Computed values

C₉H₆AuClN₃PS₃ (P1̄, no. 2), at 2 GPa | HSE06+D3 | longest C–neighbour distance in the first coordination sphere: 1.311 Å | ΔV/V0: -12.56 %